Calculated properties

- tetragonal AlFe3Si2(103) slab (space group P4/mmm), AlFe3Si2-terminated, with AlFe3Si2 beneath: r²SCAN surface energy σ 2.45 J/m²
- As2SeS2 (space group P21/c), (110) surface: r2SCAN+rVV10 surface energy σ 0.26 J/m²
- HfPtSi (space group Pnma), (101) surface: GGA-PBEsol surface energy σ 2.42 J/m²
- monoclinic Ga2O4Sr(100) slab (space group P2_1/c), O-terminated, with O and Ga beneath: r²SCAN surface energy σ 0.97 J/m²
- cubic MnNi7(110) slab (space group Fm-3m): r²SCAN surface energy σ 2.43 J/m²
- orthorhombic Ca2MoO4(100) slab (space group Pbca), O-terminated, with O and Ca2Mo beneath: r2SCAN+U surface energy σ 1.17 J/m²
- tetragonal Fe4Hf5Mn(110) slab (space group P4/mmm), 6.6 Å film: HSE (remark: doubtful: it includes the strain energy of another functional's geometry) surface energy σ 1.47 J/m²
- LaCuAl3 (space group I4mm), (103) surface: r²SCAN surface energy σ 1.42 J/m²